[r²SCAN with HSE06 band edges] α-Al2O3 in R-3c, Zr on Al's site: zero-phonon line energy E_ZPL for capture of a hole by the defect with charge 0 = 6.27 eV, relaxation energy for hole capture in charge state 0 = 1.17 eV, average phonon energy ⟨ħω⟩ for hole trapping at a defect of charge 0 = 92 meV, lower bound on the Huang–Rhys factor S for hole capture in charge state 0 = 12.7, ΔEb (classical, nonradiative hole capture, q = 0) = 5.53 eV, emission peak energy for radiative hole capture in charge state 0 = 5.10 eV
[r²SCAN with HSE06 band edges] orthorhombic CaZrO3 in Pnma, F on O's site, site 8d at 0.2 0.56 0.7 (remark: further charges may be stable): zero-phonon line energy E_ZPL for capture of a hole by the defect with charge 0 = 5.37 eV, average phonon energy ⟨ħω⟩ for hole trapping at a defect of charge 0 = 77 meV, emission peak energy for radiative hole capture in charge state 0 = 4.67 eV
[r²SCAN+rVV10 with HSE06 band edges] ordered Ca3SbAs0.5P0.5 in P21/c, O incorporated on the Sb sublattice (O_Sb): zero-phonon line energy E_ZPL for capture of a hole by the defect with charge 0 = 1.14 eV, relaxation energy for hole capture in charge state 0 = 0.47 eV, average phonon energy ⟨ħω⟩ for hole trapping at a defect of charge 0 = 26 meV, lower bound on the Huang–Rhys factor S for hole capture in charge state 0 = 17.9, ΔEb (classical, nonradiative hole capture, q = 0) = 0.23 eV, emission peak energy for radiative hole capture in charge state 0 = 0.67 eV
[r²SCAN with HSE06 band edges] spodumene (AlLiSi2O6), Li vacancy (V_Li) (remark: further charges may be stable): ZPL position for electron capture by a center of charge 0 = 5.81 eV, reorganization energy for electron capture by the q = 0 defect = 1.54 eV, average phonon energy ⟨ħω⟩ for electron trapping at a defect of charge 0 = 85 meV, Huang–Rhys factor S (lower bound, electron capture, q = 0) = 18.0, classical barrier for nonradiative electron capture in the 0 charge state = 2.97 eV, Eem (radiative e⁻ capture, initial charge 0) = 4.27 eV
[r²SCAN with HSE06 band edges] strontium gallate in P21/c, N incorporated on the O sublattice (N_O), site multiplicity 4, Wyckoff letter e, coordinates 0.15 0.24 0.08: zero-phonon line energy E_ZPL for capture of a hole by the defect with charge -1 = 2.99 eV, relaxation energy for hole capture in charge state -1 = 1.12 eV, average phonon energy ⟨ħω⟩ for hole trapping at a defect of charge -1 = 50 meV, lower bound on the Huang–Rhys factor S for hole capture in charge state -1 = 22.3, ΔEb (classical, nonradiative hole capture, q = -1) = 0.78 eV, emission peak energy for radiative hole capture in charge state -1 = 1.87 eV
[r²SCAN with HSE06 band edges] low cordierite Al4Mg2Si5O18, Mg-on-Al antisite (Mg_Al), Wyckoff position 8k (0.25, 0.25, 0.25) (remark: further charges may be stable): ZPL position for electron capture by a center of charge 0 = 4.60 eV, reorganization energy for electron capture by the q = 0 defect = 1.45 eV, average phonon energy ⟨ħω⟩ for electron trapping at a defect of charge 0 = 83 meV, Huang–Rhys factor S (lower bound, electron capture, q = 0) = 17.5, classical barrier for nonradiative electron capture in the 0 charge state = 1.72 eV, Eem (radiative e⁻ capture, initial charge 0) = 3.15 eV
[r²SCAN with HSE06 band edges] α-gallium nitride, Ti interstitial (Ti_i) (remark: further charges may be stable): zero-phonon line energy E_ZPL for capture of a hole by the defect with charge +2 = 1.77 eV, average phonon energy ⟨ħω⟩ for hole trapping at a defect of charge +2 = 66 meV, ΔEb (classical, nonradiative hole capture, q = +2) = 0.44 eV, emission peak energy for radiative hole capture in charge state +2 = 1.09 eV
[r²SCAN with HSE06 band edges] K2GeI6O18 in R-3, native O interstitial (O_i): ZPL position for electron capture by a center of charge -1 = 2.14 eV, reorganization energy for electron capture by the q = -1 defect = 1.69 eV, average phonon energy ⟨ħω⟩ for electron trapping at a defect of charge -1 = 53 meV, classical barrier for nonradiative electron capture in the -1 charge state = 0.03 eV